Computed values

formula, space group, theory, formation energy [eV/atom]
AlZnTi2, P4/mmm, DFT-r2SCAN, -0.34